DFT results

Cs₄InBr₇ (cesium indium bromide) (space group C2, monoclinic) by r2SCAN+rVV10 => mean energy of the filled bromine 4p states measured from the valence band edge -1.42 eV